First-principles data

Compound & Symmetry & Case & Method & T_N^MFA (linear response) [K] & Curie-Weiss temperature from linear response [K] & Magnon velocity vm calculated by the linear-response method [km s⁻¹] \\
\hline
tetragonal Fe2CuCa2SrO7 & P4/mmm & transition: Néel & r2SCAN+U linear response & 1008 & -1029 & 43.2 \\